NbMo5N3 [P3m1] by HSE12s -> unit cell volume 106.9 Å³, number of formula units Z 1
La1 N2 Y1 [R-3m] by PET-OMAD-S (machine-learned potential) -> unit-cell volume (hexagonal axes, 12 atoms) 194.8 Å³
Al7 As2 Sb5 [R3m] by r²SCAN -> unit cell volume (hexagonal axes, 42 atoms) 1156 Å³
Ca1 Cd1 H1 [P4/nmm] by r²SCAN -> cell volume V 116.5 Å³, number of formula units Z 2, volume per atom 19.42 Å³
Ga2 S2 Se1 Te1 Zn1 [P1] by GGA-PBEsol -> unit cell volume 165.6 Å³, number of formula units Z 1
H1 S1 Se1 Ta1 [R3m] by r²SCAN+rVV10 -> unit cell volume (hexagonal axes) 193.0 Å³, number of atoms in the cell 12, volume per atom 16.08 Å³
Ba1 Fe1 Si3 [I4mm] by GGA-PBEsol -> unit-cell volume (Z = 2) 178.5 Å³
SrS2O6 [R3] by r²SCAN+rVV10 -> unit cell volume (hexagonal axes) 494.1 Å³, number of atoms in the cell 27, volume per atom 18.30 Å³
Co1 Fe1 Mn2 Ni12 [I4/mmm] by MEAM (force field) -> cell volume 358.6 Å³, number of formula units Z 2
Ir2 La1 Mg4 [P42/mnm] by r²SCAN -> volume of the unit cell 284.2 Å³, number of atoms in the cell 14
C16H20N2O2 [P21] by r²SCAN+rVV10 -> unit cell volume (80 atoms) 679.2 Å³
As3 Ga4 N1 [P-43m] by optB86b-vdW -> volume of the unit cell 158.6 Å³, number of formula units Z 1, volume per atom 19.82 Å³